Computed values

- Sr2BeSi2O7 in P-421m, #113: r2SCAN strain at the best match to Si(001) that keeps its symmetry 1.6 %, smallest cell that fits Si(001) within 2% 59 Å², strain at the best simple match to Si(001) that keeps its symmetry 1.6 %, strain at the best simple match to Si(001) 1.6 %